At the DD-r2SCANH level, cinnabar HgTe (biaxial ε<sub>∥</sub> = +1%, (11-20) plane) shows a computed band gap of 1.50 eV. In experiments on unstrained HgTe (phase not stated), the band gap is 0.0 eV (zero-gap material).
According to DFT (r2SCAN), SrLaGa (space group Pnma, #62) (remark: metallic, and in good metals electrons carry most of the heat) has a bulk over shear modulus of 1.92, a longitudinal sound speed of 3.24 km/s, a transverse sound speed of 1.80 km/s, a mean sound speed of 2.00 km/s, a Debye temperature of 186 K and a minimum lattice thermal conductivity of 0.37 W/(m K).
At the HSE06 with spin–orbit coupling level, holes in MgAl2Te2Se2 (space group C2) shows a Seebeck coefficient at 900 K (doping 1e+18 per cm³) of 727 μV/K, a Seebeck coefficient at 900 K (doping 1e+19 per cm³) of 529 μV/K, a Seebeck coefficient at 900 K (doping 1e+20 per cm³) of 333 μV/K and a Seebeck coefficient at 900 K (doping 1e+21 per cm³) of 142 μV/K.
At the r2SCAN+rVV10 level, Rb3SmEr2S6 (space group C2/m) shows a hole mass (along a) of 0.64 m_e, a hole mass (along b) of 0.65 m_e and a hole mass (normal to the ab plane) of 4.4 m_e.
According to DFT (r2SCAN), MnPd5P (space group P4/mmm) has a mean interband ε2 from 800 to 2500 nm of 26.
According to r2SCAN+rVV10, F-43m BeS(110) on Pnma SrZrO3(001) has a work of separation of 2.04 J/m², a shortest distance across of 1.56 Å and an interface dipole of 2.34 eV.
According to DFT (r2SCAN), SrNb<sub>8</sub>O<sub>14</sub> (space group Pbam, #55) has a mean on site force constant (Sr) of 54 N/m, a mean on site force constant (Nb) of 388 N/m and a mean on site force constant (O) of 195 N/m.
At the DFT (r2SCAN) level, BaGa2O3S (space group Imm2) shows an isochoric specific heat at 298 K of 0.399 J/(g K).
At the r2SCAN+rVV10 level, SrLa<sub>2</sub>GaN (space group P4/mmm, #123) shows a reflectance (450 nm) of 45 %, a reflectance (550 nm) of 48 %, a reflectance (633 nm) of 51 % and a reflectance (650 nm) of 51 %.
At the r2SCAN with spin–orbit coupling level, holes in Cs<sub>2</sub>PdSb<sub>2</sub> (space group Cmcm, #63) (remark: The undoped crystal's own electrons and holes change the coefficient by 10 μV/K or more up to 10¹⁹ per cm³ at 900 K, and the second set's often at heavier doping and lower temperature too. Those values, of which some even have their sign reversed, hang on the gap, and on giving electrons and holes the same relaxation time. HSE06 gives these bands a gap of 1.23 eV) shows a Seebeck coefficient at 900 K (doping 1e+18 per cm³) of -219 μV/K, a Seebeck coefficient at 900 K (doping 1e+19 per cm³) of 460 μV/K, a Seebeck coefficient at 900 K (doping 1e+20 per cm³) of 383 μV/K and a Seebeck coefficient at 900 K (doping 1e+21 per cm³) of 192 μV/K.
According to DFT (r2SCAN), CaLaAu4 (space group Imm2) has a states at Fermi level with spin-orbit coupling of 0.54 per eV per atom.
According to DFT (r2SCAN), PtAu<sub>5</sub> (space group C2/m, #12) (at 8 GPa) has a lowest optical phonon at the zone centre (negative if imaginary) of 64.93 cm⁻¹.